DFT results

At the Meep, on r2SCAN level, Li2Ba3Pb5 in No. 71 shows a wire-grid polarizer extinction ratio at 365 nm of 25.3 dB and a wire-grid transmission for the passed polarisation at 365 nm of 67 %.